SbS2 (#12) by r2SCAN+rVV10 => calculated least direct gap 1.20 eV